HfOS (P213)
functional: r2SCAN
50 K vibrational entropy: 4.8 J/(mol K)
100 K vibrational entropy: 18.0 J/(mol K)
200 K vibrational entropy: 46.2 J/(mol K)
298 K vibrational entropy: 69.0 J/(mol K)
600 K vibrational entropy: 116.1 J/(mol K)
1000 K vibrational entropy: 153.0 J/(mol K)

hafnium molybdenum nitride (HfMoN) (P4/nmm)
functional: r2SCAN, quasi-harmonic to first order, at constant pressure, with the electrons' part, if any
heat capacity at constant pressure at 300 K (r2SCAN): 63.6 J/(mol K)